First-principles data

- Rb$_{2}$LiGaF$_{6}$ [Fm$\bar{3}$m, No. 225]: r2SCAN unit cell volume 542.4 Å³, number of atoms in the cell 40
- MgPd$_{6}$In [P4/mmm, No. 123]: HSE06 unit cell volume 125.4 Å³, number of formula units Z 1, volume per atom 15.68 Å³
- Hg6PSb [P-6m2]: PBE+D3(BJ) unit cell volume (8 atoms) 186.8 Å³
- WNiPt$_{3}$ [Cm, No. 8]: r2SCAN unit cell volume (10 atoms) 143.6 Å³, volume per atom 14.36 Å³